Simulation summary

At the r2SCAN+rVV10 level, La4AsO2 in P3 shows a net moment of 0.15 μB per formula unit.

At the LDA level, Ti₂BC in Cmcm, #63 shows a net moment of 0.00 μB per formula unit.

At the r2SCAN+rVV10 level, Rb₂Ag₂ZrSe₄ in C222, #21 shows a net moment of 0.00 μB per formula unit.

At the rev-vdW-DF2 level, tetragonal triuranium silicide shows a net moment of 0.00 μB per formula unit.

According to r2SCAN+U+rVV10, beta-titanous chloride has a net moment of 0.00 μB per formula unit.

According to r2SCAN+rVV10, Ca₃HgMo₄O₁₆ in P4̄, #81 has a net moment of 0.00 μB per formula unit.

According to r2SCAN+rVV10, NaLiSbAsO6 in R3 has a net moment of 0.00 μB per formula unit.

At the r2SCAN level, ScGa3S6 in R3 shows a net moment of 0.00 μB per formula unit.

According to HSE06, NaLi₄F₅ in C2/m, #12 has a net moment of 0.00 μB per formula unit.

According to r2SCAN+U, LaCu3Ga4O12 in Im-3 has a net moment of 0.00 μB per formula unit.

According to r2SCAN, Ni₄Pt₃ in Imm2, #44 (remark: another spin order may be lower) has a net moment of 4.30 μB per formula unit.

According to PBE, VTaO₄ in Cmmm, #65 (remark: other calculations of this phase find no net moment) has a net moment of 1.99 μB per formula unit.

At the r2SCAN level, RbMnCrS₂ in Cccm, #66 shows a net moment of 0.00 μB per formula unit.

At the r2SCAN level, Mg2RuMnO6 in P21/c (remark: another spin order may be lower) shows a net moment of 1.0 μB per formula unit.

According to r2SCAN+rVV10, (C₄H₆O₄)(CH₄ON₂) in P1̄, #2 has a net moment of 0.00 μB per formula unit.

At the r2SCAN+U level, Ti₅O₈ in P1, #1 shows a net moment of 0.00 μB per formula unit.

According to PBEsol, ZnMnS₂ in Cm, #8 has a net moment of 0.00 μB per formula unit.

At the r2SCAN level, Nd₆OsO₁₂ in R3̄, #148 (remark: 4f moments left out; the magnetic order is undecided) shows a net moment of 2.00 μB per formula unit.

At the r2SCAN level, zinc germanium dinitride in P4̄m2, #115 shows a net moment of 0.00 μB per formula unit.

At the r2SCAN level, Ni3Ga2Si in P-3m1 shows a net moment of 0.00 μB per formula unit.

At the r2SCAN+U level, MgMn₃Mo₄O₁₆ in C2/m, #12 shows a net moment of 0.00 μB per formula unit.

According to SCAN, B2 CoTi in Pm-3m has a net moment of 0.90 μB per formula unit.

At the rVV10+SOC level, Sn₃VS₇Te in P3m1, #156 (remark: another spin order may be lower) shows a net moment of 1.19 μB per formula unit.

According to MS2, WTi3N4 in Pmm2 (remark: another spin order may be lower) has a net moment of 1.81 μB per formula unit.

At the r2SCAN+rVV10 level, ScMnNi4 in F-43m shows a net moment of 5.59 μB per formula unit.

According to PBEsol, Pt5NiZn4 in P4/mmm (remark: another spin order may be lower) has a net moment of 0.87 μB per formula unit.

At the r2SCAN level, LiV3O6 in R3 shows a net moment of 4.0 μB per formula unit.

At the PBE level, MnNi3H in Pm-3m shows a net moment of 4.59 μB per formula unit.

According to r2SCAN, MnFeS2 in I-42d has a net moment of 1.0 μB per formula unit.

According to r2SCAN+rVV10, GeTa₂Te₆ in P2₁/c, #14 has a net moment of 0.00 μB per formula unit.

At the r2SCAN level, Co₂AlSb in I4/mmm, #139 shows a net moment of 0.00 μB per formula unit.

According to SCAN, Mo2Ag2NiAl3 in P4mm (remark: another spin order may be lower) has a net moment of 1.69 μB per formula unit.